Simulation summary

| compound | symmetry | theory | spectral width of the indefinite-permittivity range [eV] | mean imaginary dielectric constant ε₂ due to interband transitions at wavelengths of 800 to 2500 nm |
|---|---|---|---|---|
| Au3BaSb | #63 | r2SCAN+rVV10 | 0.00 | 39 |